Simulation summary

CInNbZr in P-3m1 by PBEsol → volume of the conventional unit cell 133.1 Å³, number of formula units Z 2
CdHgSe2 in C2 by PBE → volume of the conventional unit cell (24 atoms) 647.4 Å³
In2LaRh in Cmcm by PBE → unit cell volume (16 atoms) 378.2 Å³
Ge5Sn in Imm2 by GFN1-xTB (tight binding) → conventional cell volume (12 atoms) 304.8 Å³
F4KTl3 in Pm by MS0 → conventional cell volume 170.5 Å³, number of formula units Z 1, volume per atom 21.31 Å³
In3GaP4 in P-43m by r2SCAN → cell volume 194.3 Å³, number of atoms in the cell 8
Nb3C2 in P4/mbm by HSE06 → unit cell volume 119.1 Å³, number of atoms in the cell 10
CoGe2Ni in P4/mmm by r2SCAN → unit cell volume 49.64 Å³, number of atoms in the cell 4, volume per atom 12.41 Å³
Ga2TaSbO8 in Pc by r2SCAN → cell volume V (24 atoms) 260.4 Å³
Ag3Au3Hf2Zn3Zr in Imm2 by PET-OMat-S (machine-learned potential) → cell volume (24 atoms) 427.4 Å³
Na2GeWO6 in P21/c by r2SCAN → volume of the unit cell (Z = 2) 209.0 Å³, volume per atom 10.45 Å³
Cr3WTi2C6 in C2/m by PET-OMat-S (machine-learned potential) → conventional cell volume (24 atoms) 226.8 Å³